Q: What does r2SCAN+rVV10 give for a bilayer of VTe2?
A: The normal stiffness K_n is 59.2 GPa/nm, the interlayer shear stiffness is 25.5 GPa/nm and the interlayer gap d_gap (nucleus to nucleus) is 3.01 Å.

Q: What does r2SCAN+rVV10 give for a bilayer of AuTeI (remark: this method failed a lab check: normal stiffness)?
A: The normal stiffness K_n is 34.1 GPa/nm.

Task: estimate the r2SCAN+rVV10 result for bilayer TaTe2.
Answer: normal stiffness K_n 70.0 GPa/nm, interlayer shear stiffness 28.3 GPa/nm and interlayer gap d_gap (nucleus to nucleus) 2.79 Å

Task: estimate the r2SCAN+rVV10 result for bilayer RhSe.
Answer: normal stiffness K_n 75.2 GPa/nm, interlayer shear stiffness 40.5 GPa/nm and interlayer gap d_gap (nucleus to nucleus) 2.146 Å

Task: estimate the r2SCAN+rVV10 result for a bilayer of MnTe2.
Answer: normal stiffness K_n 70.0 GPa/nm, interlayer shear stiffness 22.6 GPa/nm and interlayer gap d_gap (nucleus to nucleus) 3.04 Å

Task: estimate the r2SCAN+rVV10 result for a bilayer of HfTeS4.
Answer: normal stiffness K_n 49.9 GPa/nm, interlayer shear stiffness 13.8 GPa/nm and interlayer gap d_gap (nucleus to nucleus) 2.942 Å

Q: What does r2SCAN+rVV10 give for a bilayer of CdC4N2H4Cl2 (remark: this method failed a lab check: normal stiffness)?
A: The normal stiffness K_n is 60.2 GPa/nm.